Calculated properties

At the optB86b-vdW level, HgBi2Po4 (R-3m, no. 166) shows a ρ_calc of 9.93 g/cm3, a decomposition energy ΔEd (compound minus competing phases) of 20 meV atom⁻¹ and a DOS at the Fermi level of 0.20 per eV per atom.
According to r2SCAN, RbLuCdF6 (P-3, no. 147) has a decomposition energy ΔEd (compound minus competing phases) of 41 meV atom⁻¹.
According to r2SCAN+rVV10, Sr3ThAs2Te2 (R-3m) has a ρ_calc of 5.71 g/cm3, a decomposition energy ΔEd (compound minus competing phases) of 30 meV atom⁻¹ and an E_coh of 4.71 eV/atom.
According to PBEsol, rock-salt zirconium monocarbide (Fm-3m, no. 225) (biaxially strained by +3% in the (001) plane) has a ρ(300 K) of 20.5 μΩ-cm. In experiments on unstrained ZrC (Fm-3m), the resistivity is 70 μΩ cm (298 K).